Task: estimate the r2SCAN meta-GGA result for Li3Au (Fm-3m) (-3% uniaxial strain along [001]).
Answer: electronic density of states near the Fermi level (within about 0.2 eV) 0.298 states/eV per atom, mean Fermi velocity ⟨v_F⟩ 7.985 10⁵ m/s, direction-averaged ω_p 6.110 eV, Drude plasma frequency for light polarized in the basal plane 6.154 eV, Drude plasma energy ħω_p along the c axis 6.020 eV and strain energy per atom 0.546 meV per atom

Task: estimate the DFT (PBE) result for a sheet of CdSiSeTe2 (remark: doubtful).
Answer: electronic density of states near the Fermi level (within about 0.2 eV) 0.373 states/eV per atom

Task: estimate the WC result for ordered Hf0.25Zr0.75N (P4/mmm).
Answer: electronic density of states near the Fermi level (within about 0.2 eV) 0.305 states/eV per atom

Task: estimate the r2SCAN+rVV10+SOC result for Cu2AgSn (P-6m2).
Answer: electronic density of states near the Fermi level (within about 0.2 eV) 0.409 states/eV per atom and mean Fermi velocity ⟨v_F⟩ 9.176 10⁵ m/s

Task: estimate the DFT (PBEsol) result for Hf3C2N (Immm).
Answer: electronic density of states near the Fermi level (within about 0.2 eV) 0.182 states/eV per atom

Task: estimate the PBE+D3(BJ) result for alpha-Sn (Fd-3m) (remark: doubtful).
Answer: electronic density of states near the Fermi level (within about 0.2 eV) 0.067 states/eV per atom

Task: estimate the r2SCAN+rVV10 result for YCd (Pm-3m).
Answer: electronic density of states near the Fermi level (within about 0.2 eV) 0.855 states/eV per atom and mean Fermi velocity ⟨v_F⟩ 4.265 10⁵ m/s

Q: What does r2SCAN meta-GGA give for AlB2-type titanium diboride (P6/mmm)?
A: The electronic density of states near the Fermi level (within about 0.2 eV) is 0.123 states/eV per atom.